[the RPA on the volume (on r2SCAN's orbitals)] half-Heusler MgLiP: volume in the random-phase approximation = 17.69 Å3/atom